Task: estimate the PBEsol+SOC result for Nb2AuSn in I4/mmm.
Answer: resistivity rise at 300 K 0.36 % per K, resistivity at 77 K 2.3 μΩ cm, resistivity of 8nm wire along best of three axes at 300 K 31 μΩ cm, current weighted mean free path at 300 K 13 nm, Drude lifetime at 300 K 17 fs and electronic thermal conductivity by Wiedemann Franz at 300 K 51 W/(m K)